Calculated properties

Crystal	Symmetry	Case	Theory	Remark	Result
MgPdPt2O6	Cmmm	Mg self-interstitial, in equilibrium with the phases into which the crystal would decompose	r²SCAN with HSE06 band edges	further charges may be stable	formation energy with Fermi level at valence band top (charge +2) 2.20 eV
GeSiSe3	C2/m	P-on-Si substitution, in the growth that favours it most	r²SCAN+rVV10 with HSE06 band edges	-	formation energy with Fermi level at valence band top (charge +1) 0.75 eV; formation energy with Fermi level at valence band top (charge 0) 1.44 eV; formation energy with Fermi level at valence band top (charge -1) 1.91 eV
Mg2ZnS3	Cc	Zn on S's site, site 4a at 0.38 0.08 0.13, in the growth that favours it most	r²SCAN with HSE06 band edges	further charges may be stable	formation energy with Fermi level at valence band top (charge +3) -1.68 eV; formation energy with Fermi level at valence band top (charge +2) -1.16 eV; formation energy with Fermi level at valence band top (charge +1) 0.98 eV; formation energy with Fermi level at valence band top (charge 0) 3.49 eV; formation energy with Fermi level at valence band top (charge -1) 7.02 eV; formation energy with Fermi level at valence band top (charge -2) 11.38 eV
Ag2HgSiS4	Pmn2_1	H interstitial defect, in the growth that favours it most	r²SCAN with HSE06 band edges	-	formation energy with Fermi level at valence band top (charge +1) 0.24 eV; formation energy with Fermi level at valence band top (charge -1) 2.97 eV
La2NBr2F	Ibam	Br monovacancy, in the growth that favours it most	r²SCAN with HSE06 band edges	-	formation energy with Fermi level at valence band top (charge +1) -2.77 eV; formation energy with Fermi level at valence band top (charge -1) 4.13 eV
InAsS3	Pnma	S self-interstitial, in the growth that favours it most	r²SCAN+rVV10 with HSE06 band edges	further charges may be stable	formation energy with Fermi level at valence band top (charge +4) -1.79 eV; formation energy with Fermi level at valence band top (charge +3) -1.21 eV; formation energy with Fermi level at valence band top (charge +2) -0.91 eV; formation energy with Fermi level at valence band top (charge +1) 0.12 eV; formation energy with Fermi level at valence band top (charge 0) 0.81 eV; formation energy with Fermi level at valence band top (charge -1) 2.99 eV
Ba2BiTaO6	C2/m	F on O's site, site 8j at 0.03 0.27 0.31, in the growth that favours it most	r²SCAN with HSE06 band edges	The perfect crystal gains by a distortion that a defect or a carrier set off in another calculation, so it is probably unstable at 0 K, and these numbers are for the undistorted form	formation energy with Fermi level at valence band top (charge +1) -0.64 eV; formation energy with Fermi level at valence band top (charge 0) 2.18 eV; formation energy with Fermi level at valence band top (charge -1) 5.22 eV
BaSO4	Pnma	K on Ba's site, in the growth that favours it most	r²SCAN with HSE06 band edges	further charges may be stable	formation energy with Fermi level at valence band top (charge 0) 1.09 eV; formation energy with Fermi level at valence band top (charge -1) 2.63 eV
α-Mg3Bi2	P-3m1	Li on Mg's site, site 1a at 0 0 0, in the growth that favours it most	r²SCAN+rVV10 with HSE06 band edges	-	formation energy with Fermi level at valence band top (charge 0) 0.17 eV; formation energy with Fermi level at valence band top (charge -1) 0.17 eV
KDyS2	R-3m	Dy on K's site, in the growth that favours it most	r²SCAN+rVV10 with HSE06 band edges	further charges may be stable	formation energy with Fermi level at valence band top (charge +2) -4.18 eV
Y4C7	P21/c	C vacancy, site 4e at 0.21 0.12 0.95, in the growth that favours it most	r²SCAN with HSE06 band edges	further charges may be stable	formation energy with Fermi level at valence band top (charge +3) -1.47 eV; formation energy with Fermi level at valence band top (charge +2) -1.16 eV
PdGeO4	C2/m	Pd self-interstitial, in equilibrium with the phases into which the crystal would decompose	r²SCAN+rVV10 with HSE06 band edges	further charges may be stable	formation energy with Fermi level at valence band top (charge +2) -1.57 eV; formation energy with Fermi level at valence band top (charge +1) 0.71 eV